Task: estimate the DFT-PBE result for Pb₃Ge₂Si (P3m1, No. 156).
Answer: conventional cell volume 195.7 Å³ and number of formula units Z 1

Task: estimate the DFT-PBEsol result for hafnium cobalt carbide (Hf₂Co₆C) (Fm-3m, No. 225).
Answer: volume of the conventional unit cell (36 atoms) 404.7 Å³

Task: estimate the DFT-PBEsol result for holmium platinum antimonide (HoPtSb) (F-43m, No. 216).
Answer: volume of the conventional unit cell 279.1 Å³, number of atoms in the cell 12 and volume per atom 23.26 Å³

Q: What does r2SCAN+rVV10 give for silver platinum molybdenum telluride (Ag₂PtMoTe₆) (P3, No. 143)?
A: The unit cell volume (80 atoms) is 2054 Å³ and the volume per atom is 25.68 Å³.

Task: estimate the r2SCAN+rVV10 result for LiGeSbF₆ (P3, No. 143).
Answer: conventional cell volume (Z = 1) 123.1 Å³

Q: What does DFT-r2SCAN give for intermetallic GdPd₂Al₃ (P6/mmm, No. 191)?
A: The unit cell volume (6 atoms) is 105.8 Å³ and the volume per atom is 17.64 Å³.

Task: estimate the PET-OMat-S (machine-learned potential) result for hafnium titanium platinum antimonide (HfTi₂Pt₄Sb₄) (Fmm2, No. 42).
Answer: unit cell volume (Z = 4) 980.7 Å³ and volume per atom 22.29 Å³

Q: What does DFT-r2SCAN give for Si₆CSn₂Ge₃ (C2, No. 5)?
A: The volume of the conventional unit cell (Z = 2) is 495.7 Å³.